Computed values

With r2SCAN, we obtain for CuAuZn2 (space group Pmmn) a cell volume V (Z = 2) of 112.8 Å³.

Calculations on AgB2CuSe4 (space group #82) with HSE06 yield a conventional cell volume of 289.0 Å³ and a number of formula units Z of 2.

With r2SCAN+rVV10, we obtain for BrHg3I2 (space group #139) a volume of the unit cell (24 atoms) of 804.7 Å³.

With HSE06, we obtain for Pb3STeSe (space group Cmcm) a cell volume (24 atoms) of 728.2 Å³.

With r2SCAN, we obtain for GaGeNb (space group #63) a cell volume V of 195.6 Å³, a number of atoms in the cell of 12 and a volume per atom of 16.30 Å³.

With r2SCAN, we obtain for Sc3Y (space group #194) a unit cell volume (8 atoms) of 216.5 Å³ and a volume per atom of 27.06 Å³.

Calculations on LiTlGeF6 (space group P312) with PBEsol yield a volume of the unit cell of 139.7 Å³ and a number of formula units Z of 1.

Calculations on CaMg2La (space group Fm-3m) with LDA yield a unit cell volume (16 atoms) of 461.4 Å³.

With PBEsol, we obtain for CaP2Zn2 (space group #164) a unit cell volume (5 atoms) of 92.75 Å³.

Calculations on Zr3S4Te2 (space group P3m1) with r2SCAN+D3(BJ) yield a volume of the unit cell of 227.8 Å³ and a number of atoms in the cell of 9.

With r2SCAN, we obtain for CuHgInTe3 (space group #122) a unit cell volume (48 atoms) of 1534 Å³.

With r2SCAN+SOC, we obtain for AgCuV10 (space group #12) a volume of the conventional unit cell (24 atoms) of 322.2 Å³.